Calculated properties

Task: estimate the DFT (PBEsol) result for Ta3CN2 in Imm2.
Answer: unit cell volume (24 atoms) 275.6 Å³

Task: estimate the rVV10 result for BiSbSTeSe in Cm.
Answer: unit cell volume 607.0 Å³ and number of atoms in the cell 20

Q: What does r2SCAN meta-GGA give for ZrSnSi2SO7 in Cm?
A: The unit cell volume is 303.9 Å³ and the number of atoms in the cell is 24.

Q: What does HSE06 hybrid DFT give for LaRuAl in C2/m?
A: The unit cell volume is 264.4 Å³ and the number of atoms in the cell is 12.

Task: estimate the r2SCAN meta-GGA result for GaMo4S8 in F-43m.
Answer: unit cell volume (Z = 4) 938.1 Å³

Q: What does optB88-vdW give for cubic SrTaO3?
A: The unit cell volume (5 atoms) is 66.46 Å³.

Q: What does r2SCAN meta-GGA give for orthorhombic MnNiSi?
A: The unit cell volume is 143.6 Å³ and the number of atoms in the cell is 12.

Task: estimate the PET-MAD-S 1.6 (machine-learned potential) result for Mg3Au2In in Pmc21.
Answer: unit cell volume (12 atoms) 234.2 Å³

Q: What does r2SCAN meta-GGA give for MnFeS2 in Pmc21?
A: The unit cell volume is 161.5 Å³ and the number of atoms in the cell is 8.

Task: estimate the HSE06 hybrid DFT result for AuGaTe2 in I-42d.
Answer: unit cell volume 480.0 Å³ and number of formula units Z 4

Task: estimate the LAK result for AgRh in P4/mmm (remark: doubtful).
Answer: unit cell volume (2 atoms) 34.52 Å³

Q: What does r2SCAN meta-GGA give for Ga4SbAs3 in Cmc21?
A: The unit cell volume is 774.1 Å³, the number of atoms in the cell is 32 and the volume per atom is 24.19 Å³.

Q: What does PBE+D3(BJ) give for 1T-tin disulfide?
A: The unit cell volume is 67.52 Å³, the number of formula units Z is 1 and the volume per atom is 22.51 Å³.

Q: What does r2SCAN meta-GGA give for Li2Zr3Ta2C4N2 in R-3m?
A: The unit cell volume (hexagonal axes, 39 atoms) is 438.8 Å³ and the volume per atom is 11.25 Å³.

Task: estimate the r2SCAN meta-GGA result for Sr2LuPaO6 in P21/c.
Answer: unit cell volume (20 atoms) 304.8 Å³ and volume per atom 15.24 Å³

Task: estimate the PET-MAD-S 1.6 (machine-learned potential) result for SrBiS2Cl in C2/m.
Answer: unit cell volume 589.2 Å³ and number of formula units Z 4

Q: What does r2SCAN meta-GGA give for Ti4InC3 in R-3m?
A: The unit cell volume (hexagonal axes) is 301.7 Å³ and the number of atoms in the cell is 24.

Q: What does r2SCAN meta-GGA give for SrHgTe2 in Pnnm?
A: The unit cell volume is 310.2 Å³ and the number of atoms in the cell is 8.

Q: What does r2SCAN meta-GGA give for La6Sb2Bi3As in C2?
A: The unit cell volume is 843.8 Å³, the number of formula units Z is 2 and the volume per atom is 35.16 Å³.

Task: estimate the SevenNet-0 (machine-learned potential) result for Hf2CrPt in P4/mmm (remark: doubtful: it relaxed to a cell whose proportions differ from the given one's by over 8%).
Answer: unit cell volume (4 atoms) 69.92 Å³

Q: What does rev-vdW-DF2 give for WMo2ReS8 in Pmm2?
A: The unit cell volume (Z = 1) is 213.7 Å³.

Task: estimate the r²SCAN+rVV10 result for nickel selenide in P-3m1.
Answer: unit cell volume (4 atoms) 73.76 Å³

Q: What does DFT (PBEsol) give for double perovskite Ba2CuOsO6?
A: The unit cell volume is 264.6 Å³ and the number of atoms in the cell is 20.

Task: estimate the r²SCAN+rVV10 result for Rb2Zn3GeSb4 in C222.
Answer: unit cell volume 584.6 Å³ and number of atoms in the cell 20

Q: What does r2SCAN meta-GGA give for Ba4Y2ScSbSe10 in Cm?
A: The unit cell volume is 1092 Å³ and the number of atoms in the cell is 36.

Task: estimate the r2SCAN meta-GGA result for hcp copper in P63/mmc.
Answer: unit cell volume (2 atoms) 22.91 Å³

Task: estimate the rVV10 result for MgPbSSe in P-6m2.
Answer: unit cell volume (Z = 2) 192.1 Å³ and volume per atom 24.01 Å³

Task: estimate the DFT (PBEsol) result for NaLi5ZnGa2 in Cm.
Answer: unit cell volume (18 atoms) 340.1 Å³

Task: estimate the DFT (PBEsol) result for YIn2GaN4 in I4/mmm.
Answer: unit cell volume 197.2 Å³, number of atoms in the cell 16 and volume per atom 12.32 Å³

Q: What does r2SCAN meta-GGA give for TiCuAl in Imma?
A: The unit cell volume is 173.6 Å³ and the number of atoms in the cell is 12.

Q: What does r2SCAN meta-GGA give for Pb2YSbO6 in P21/c?
A: The unit cell volume (20 atoms) is 286.6 Å³.

Q: What does vdW-DF-C09 give for molybdenum triselenide in Imma?
A: The unit cell volume is 359.3 Å³, the number of formula units Z is 4 and the volume per atom is 22.46 Å³.